r²SCAN gives orthorhombic intermetallic YPtCd2 (Cmcm, #63) a unit cell volume of 346.6 Å³ and a number of formula units Z of 4.
PBEsol predicts that Li2TaNbO6 (C2/m) has a unit cell volume of 476.6 Å³ and a number of atoms in the cell of 40.
LDA predicts that rhombohedral vanadium molybdenum chromium oxide VMo2CrO6 (R3, #146) has a unit cell volume (hexagonal axes) of 283.2 Å³, a number of atoms in the cell of 30 and a volume per atom of 9.439 Å³.
MACE-MPA-0+D3(BJ) (machine-learned potential) predicts that trigonal Hf3SSe5 (P31m, #157) has a unit cell volume of 210.9 Å³ and a number of atoms in the cell of 9.